r2SCAN+rVV10 run on GaZrBr5 (space group C2/c) finished: Zr–Br nearest-neighbor distance = 2.59 Å, Ga–Br nearest-neighbor distance = 2.93 Å
r2SCAN+rVV10 run on Rb2IBr8 (space group P-1) finished: minimum Br–Br interatomic distance = 2.53 Å, I–Br nearest-neighbor distance = 2.66 Å, Rb–Br nearest-neighbor distance = 3.53 Å
DFT-r2SCAN run on NaBiCr2O8 (space group I-4m2) finished: Cr–O nearest-neighbor distance = 1.64 Å, Bi–O nearest-neighbor distance = 2.38 Å, Na–O nearest-neighbor distance = 2.40 Å
DFT-r2SCAN run on YCuAg (space group P2₁/c) finished: minimum Cu–Cu interatomic distance = 2.41 Å, Cu–Ag nearest-neighbor distance = 2.59 Å, Y–Cu nearest-neighbor distance = 2.89 Å
DFT-r2SCAN run on Eu2(AsO4)(CO3) (space group P-1) finished: C–O nearest-neighbor distance = 1.28 Å, As–O nearest-neighbor distance = 1.67 Å, Eu–O nearest-neighbor distance = 2.42 Å
DFT-r2SCAN run on Sr₂Ni₈P (space group Amm2) finished: Ni–P nearest-neighbor distance = 2.22 Å, minimum Ni–Ni interatomic distance = 2.40 Å, Sr–Ni nearest-neighbor distance = 2.89 Å
DFT-r2SCAN run on TiVCo2 (space group P4/mmm) finished: Ti–Co nearest-neighbor distance = 2.55 Å, V–Co nearest-neighbor distance = 2.55 Å
r2SCAN+U+rVV10 run on RbCdFe₂Cl₈ (space group C2/m) finished: Fe–Cl nearest-neighbor distance = 2.21 Å, Cd–Cl nearest-neighbor distance = 2.59 Å, Rb–Cl nearest-neighbor distance = 3.29 Å
r2SCAN+U run on SrV₂(P₂O₇)₂ (space group P1̄) finished: P–O nearest-neighbor distance = 1.50 Å, V–O nearest-neighbor distance = 1.95 Å, Sr–O nearest-neighbor distance = 2.50 Å
DFT-r2SCAN run on K₂AuO₂ (space group I4/mmm) finished: Au–O nearest-neighbor distance = 1.92 Å, K–O nearest-neighbor distance = 2.68 Å
r2SCAN+rVV10 run on WOCl4 (space group I4) finished: W–O nearest-neighbor distance = 1.73 Å, W–Cl nearest-neighbor distance = 2.29 Å
r2SCAN+U run on SrMnAsO₆ (space group P312) finished: As–O nearest-neighbor distance = 1.83 Å, Mn–O nearest-neighbor distance = 1.87 Å, Sr–O nearest-neighbor distance = 2.52 Å
r2SCAN+U run on CoGa(BO₃)₂ (space group R3̄) finished: B–O nearest-neighbor distance = 1.37 Å, Co–O nearest-neighbor distance = 1.93 Å, Ga–O nearest-neighbor distance = 1.99 Å
DFT-r2SCAN run on K₂BaPu₃O₁₂ (space group P1̄) finished: Pu–O nearest-neighbor distance = 1.80 Å, K–O nearest-neighbor distance = 2.72 Å, Ba–O nearest-neighbor distance = 2.87 Å
DFT-r2SCAN run on YMnC₂ (space group Cmcm) finished: minimum C–C interatomic distance = 1.41 Å, Mn–C nearest-neighbor distance = 2.03 Å, Y–C nearest-neighbor distance = 2.59 Å
DFT-r2SCAN run on Ca₃Pd₂Zn₃ (space group Cmcm) finished: Pd–Zn nearest-neighbor distance = 2.54 Å, Ca–Zn nearest-neighbor distance = 3.02 Å, Ca–Pd nearest-neighbor distance = 3.07 Å
r2SCAN+U run on BaCoPuO6 (space group P-31c) finished: Co–O nearest-neighbor distance = 1.92 Å, Pu–O nearest-neighbor distance = 2.00 Å, Ba–O nearest-neighbor distance = 2.67 Å
DFT-r2SCAN run on Sr₂Rh₄PdSb₃ (space group P4̄m2) finished: Rh–Sb nearest-neighbor distance = 2.57 Å, Rh–Pd nearest-neighbor distance = 2.63 Å, Sr–Rh nearest-neighbor distance = 3.34 Å
r2SCAN+rVV10 run on La₄SiBiSe₂ (space group P2/m) finished: La–Si nearest-neighbor distance = 3.07 Å, La–Se nearest-neighbor distance = 3.08 Å, La–Bi nearest-neighbor distance = 3.19 Å
r2SCAN+rVV10 run on CaLaSbTe (space group R3m) finished: La–Sb nearest-neighbor distance = 3.18 Å, Ca–Sb nearest-neighbor distance = 3.19 Å, Ca–Te nearest-neighbor distance = 3.25 Å
r2SCAN+rVV10 run on YAlC (space group Cmcm) finished: Al–C nearest-neighbor distance = 2.06 Å, Y–C nearest-neighbor distance = 2.46 Å
DFT-r2SCAN run on TiNi4Ir (space group C2/m) finished: Ni–Ir nearest-neighbor distance = 2.51 Å, minimum Ni–Ni interatomic distance = 2.51 Å, Ti–Ni nearest-neighbor distance = 2.55 Å
DFT-r2SCAN run on quadruple perovskite CaCu₃Mn₄O₁₂ finished: Mn–O nearest-neighbor distance = 1.90 Å, Cu–O nearest-neighbor distance = 1.93 Å, Ca–O nearest-neighbor distance = 2.53 Å
DFT-r2SCAN run on BaPd₃H₆ (space group R3) finished: Pd–H nearest-neighbor distance = 1.74 Å, Ba–H nearest-neighbor distance = 2.68 Å